Calculated properties

When the point defect Si_{Ge} in Ca₃Ge₂In₃Ir (No. 157) (1-in-6 replacement) is calculated with DFT (PBEsol), the DOS within ~0.4 eV of E_F is 0.512 states/eV per atom. When Cu₄Hf₃Si₂ (No. 189) is calculated with PBEsol with spin–orbit coupling, the highest phonon energy ħω_max is 48 meV. When amorphous Al76Zr24 oxide is calculated with r²SCAN+rVV10 (remark: a learned potential made the glass; this method failed its lab check; its conductivities tend to be low), the thermal conductivity at 300 K from Allen-Feldman theory is 1.23 W m⁻¹ K⁻¹ and the D_th at 300 K is 0.500 mm²/s. We ran DFT (r2SCAN) on Al₃CuSe₅ (No. 1) (temperature: 300 K) and found that its percentage ratio of third-order to harmonic forces under classical thermal sampling is 18, its four-phonon scattering as a percentage of all scattering of heat-carrying phonons is 9 and its 100 × κ_C/(κ_P + κ_C) is 2. When CoS₃Sb (No. 62) is calculated with r²SCAN with HSE06 band edges (remark: only lower bounds), the p-type pinning level above the valence band edge is 0.20 eV and the n-type doping limit below the CBM is 0.15 eV. We ran hybrid DFT (HSE06) on chalcopyrite MgSb₂Sn and found that its average volume per atom is 35 Å^3/atom. When Pd₂YZr (No. 123) is calculated with DFT (r2SCAN), the hyperbolic spectral bandwidth Δ(ħω) is 0.00 eV and the avg. Im ε_inter for λ from 800 to 2500 nm is 22. When Ge₂La₃Pd₄Si₂ (No. 71) is calculated with DFT (r2SCAN), the enthalpy of formation is -1.0 eV/atom.